intermetallic Pt2CuZn3 [P-3m1, #164]
functional: r²SCAN
orbital-resolved DOS at EF for Pt 5d (eV⁻¹ per Pt atom): 0.27
orbital-resolved DOS at EF for Cu 3d (eV⁻¹ per Cu atom): 0.093
orbital-resolved DOS at EF for Zn 3d (eV⁻¹ per Zn atom): 0.009